Computed values

Formula, Symmetry, Functional, Result
Ta2Ti2Cu3, P3m1, HSEsol, cell volume V 101.3 Å³; number of atoms in the cell 7
Br1 I4 K1 Sn2, "Cmcm, no. 63", r2SCANh, cell volume V (32 atoms) 1481 Å³
Ni1 Se4, "I4/mmm, no. 139", r2SCAN+rVV10, volume of the conventional unit cell 239.2 Å³; number of atoms in the cell 10
C9H8BrNO2, "P-1, no. 2", HSE06+D3, cell volume (Z = 2) 446.2 Å³